When BaHgGe2O6 (#2) is calculated with PET-MAD, harmonic, at constant volume, on a structure that the potential relaxed and DFT didn't, the constant-volume heat capacity CV at 298 K (MLIP, harmonic approximation) is 192 J/(mol K).
When Pa2CrSi2 (#71) is calculated with PET-OMat, harmonic, at constant volume, on a structure that the potential relaxed and DFT didn't, the constant-volume heat capacity CV at 298 K (MLIP, harmonic approximation) is 113.0 J/(mol K).
We ran PET-MAD, harmonic, at constant volume, on a structure that the potential relaxed and DFT didn't on Ba2Mg3O5 (#59) and found that its constant-volume heat capacity CV at 298 K (MLIP, harmonic approximation) is 202 J/(mol K).
When Pt31GeS32 (#44) is calculated with a learned potential, harmonic, at constant volume, without any electrons' part, on a structure that the potential relaxed and DFT didn't, the constant-volume heat capacity CV at 298 K (MLIP, harmonic approximation) is 1370 J/(mol K).
We ran PET-OMat, harmonic, at constant volume, on a structure that the potential relaxed and DFT didn't on AgBiRuO4 (#62) and found that its constant-volume heat capacity CV at 298 K (MLIP, harmonic approximation) is 148.4 J/(mol K).
We ran a learned potential, harmonic, at constant volume, on a structure that the potential relaxed and DFT didn't on Sc9Mo11Ge4Si12 (#6) (element: Ge) and found that its constant-volume heat capacity CV at 298 K (MLIP, harmonic approximation) is 785 J/(mol K).
When FeNi2Au (#63) is calculated with PET-OMat, harmonic, at constant volume, on a structure that the potential relaxed and DFT didn't, the constant-volume heat capacity CV at 298 K (MLIP, harmonic approximation) is 93.6 J/(mol K).
When Ga(CO3)F (#62) is calculated with PET-MAD, harmonic, at constant volume, on a structure that the potential relaxed and DFT didn't, the constant-volume heat capacity CV at 298 K (MLIP, harmonic approximation) is 95.4 J/(mol K).
When CaNiN2 (#12) is calculated with PET-OMat, harmonic, at constant volume, on a structure that the potential relaxed and DFT didn't, the constant-volume heat capacity CV at 298 K (MLIP, harmonic approximation) is 78.4 J/(mol K).
We ran PET-OMat, harmonic, at constant volume, on a structure that the potential relaxed and DFT didn't on Ba3RuO5 (#58) and found that its constant-volume heat capacity CV at 298 K (MLIP, harmonic approximation) is 198.0 J/(mol K).
When Al4Se3S2 (#12) (element: Al) is calculated with a learned potential, harmonic, at constant volume, without any electrons' part, on a structure that the potential relaxed and DFT didn't, the constant-volume heat capacity CV at 298 K (MLIP, harmonic approximation) is 205.2 J/(mol K).
When Al2TeO6 (#136) is calculated with a learned potential, harmonic, at constant volume, without any electrons' part, on a structure that the potential relaxed and DFT didn't, the constant-volume heat capacity CV at 298 K (MLIP, harmonic approximation) is 143.1 J/(mol K).